When La2NiIrB2N2 (space group P-4m2, No. 115) is calculated with r2SCAN, the La 5d contribution to N(EF) in states per eV per La atom is 0.38, the La 4f contribution to N(EF) in states per eV per La atom is 0.071, the Ni 3d contribution to N(EF) in states per eV per Ni atom is 0.22, the Ir 5d contribution to N(EF) in states per eV per Ir atom is 0.28, the B 2p contribution to N(EF) in states per eV per B atom is 0.11 and the N 2p contribution to N(EF) in states per eV per N atom is 0.080.
We ran r2SCAN on Ba2Zn4AlGe3 (space group P-4m2, No. 115) and found that its Ba 5d contribution to N(EF) in states per eV per Ba atom is 0.26, its Zn 3d contribution to N(EF) in states per eV per Zn atom is 0.011, its Al 3p contribution to N(EF) in states per eV per Al atom is 0.41, its Ge 4s contribution to N(EF) in states per eV per Ge atom is 0.027 and its Ge 4p contribution to N(EF) in states per eV per Ge atom is 0.30.
We ran r2SCAN on TiTa2Al (space group P4/mmm, No. 123) and found that its Ti 3d contribution to N(EF) in states per eV per Ti atom is 1.52, its Ta 5d contribution to N(EF) in states per eV per Ta atom is 0.96 and its Al 3p contribution to N(EF) in states per eV per Al atom is 0.27.
When MgPdSn (space group P-62m, No. 189) is calculated with r2SCAN, the Pd 4d contribution to N(EF) in states per eV per Pd atom is 0.14, the Sn 5s contribution to N(EF) in states per eV per Sn atom is 0.053 and the Sn 5p contribution to N(EF) in states per eV per Sn atom is 0.45.
We ran r2SCAN on SrAuZn2In (space group I4mm, No. 107) and found that its Sr 4d contribution to N(EF) in states per eV per Sr atom is 0.73, its Au 5d contribution to N(EF) in states per eV per Au atom is 0.079, its Zn 3d contribution to N(EF) in states per eV per Zn atom is 0.009, its In 5s contribution to N(EF) in states per eV per In atom is 0.053 and its In 5p contribution to N(EF) in states per eV per In atom is 0.77.
We ran r²SCAN+rVV10 on Hf3ZrBi4 (space group Pmmn, No. 59) and found that its Hf 5d contribution to N(EF) in states per eV per Hf atom is 0.72, its Zr 4d contribution to N(EF) in states per eV per Zr atom is 0.72, its Bi 6s contribution to N(EF) in states per eV per Bi atom is 0.029 and its Bi 6p contribution to N(EF) in states per eV per Bi atom is 0.34.
When LuCuSi (space group P63/mmc, No. 194) is calculated with r2SCAN, the Lu 5d contribution to N(EF) in states per eV per Lu atom is 0.63, the Lu 4f contribution to N(EF) in states per eV per Lu atom is 0.002, the Cu 3d contribution to N(EF) in states per eV per Cu atom is 0.083 and the Si 3p contribution to N(EF) in states per eV per Si atom is 0.17.
When BiSnSe (space group R3m, No. 160) is calculated with r²SCAN+rVV10, the Bi 6s contribution to N(EF) in states per eV per Bi atom is 0.008, the Bi 6p contribution to N(EF) in states per eV per Bi atom is 0.12, the Sn 5s contribution to N(EF) in states per eV per Sn atom is 0.026, the Sn 5p contribution to N(EF) in states per eV per Sn atom is 0.069 and the Se 4p contribution to N(EF) in states per eV per Se atom is 0.067.
We ran r2SCAN on Mg2Ga4Sn (space group P-1, No. 2) and found that its Ga 4s contribution to N(EF) in states per eV per Ga atom is 0.054, its Ga 4p contribution to N(EF) in states per eV per Ga atom is 0.26, its Sn 5s contribution to N(EF) in states per eV per Sn atom is 0.074 and its Sn 5p contribution to N(EF) in states per eV per Sn atom is 0.39.
When MgZr2Zn6 (space group P6/mmm, No. 191) is calculated with r2SCAN, the Zr 4d contribution to N(EF) in states per eV per Zr atom is 0.92 and the Zn 3d contribution to N(EF) in states per eV per Zn atom is 0.012.
When cubic double perovskite NaBa2OsO6 is calculated with r2SCAN, the Ba 5d contribution to N(EF) in states per eV per Ba atom is 0.10, the Os 5d contribution to N(EF) in states per eV per Os atom is 1.71 and the O 2p contribution to N(EF) in states per eV per O atom is 0.29.
We ran r2SCAN on BaNi2Bi2 (space group C2/m, No. 12) and found that its Ba 5d contribution to N(EF) in states per eV per Ba atom is 0.52, its Ni 3d contribution to N(EF) in states per eV per Ni atom is 0.87, its Bi 6s contribution to N(EF) in states per eV per Bi atom is 0.027 and its Bi 6p contribution to N(EF) in states per eV per Bi atom is 0.53.
We ran r2SCAN on AlB2-type yttrium diboride and found that its Y 4d contribution to N(EF) in states per eV per Y atom is 0.54 and its B 2p contribution to N(EF) in states per eV per B atom is 0.14.
We ran r2SCAN on HfZrCo2 (space group P4/mmm, No. 123) and found that its Hf 5d contribution to N(EF) in states per eV per Hf atom is 0.51, its Zr 4d contribution to N(EF) in states per eV per Zr atom is 0.66 and its Co 3d contribution to N(EF) in states per eV per Co atom is 0.17.
When Mg3MnNi2 (space group Fd-3m, No. 227) is calculated with r2SCAN, the Mn 3d contribution to N(EF) in states per eV per Mn atom is 0.47 and the Ni 3d contribution to N(EF) in states per eV per Ni atom is 0.62.
We ran r2SCAN on SmNiGe2 (space group Cmcm, No. 63) and found that its Sm 5d contribution to N(EF) in states per eV per Sm atom is 0.49, its Ni 3d contribution to N(EF) in states per eV per Ni atom is 0.49, its Ge 4s contribution to N(EF) in states per eV per Ge atom is 0.053 and its Ge 4p contribution to N(EF) in states per eV per Ge atom is 0.23.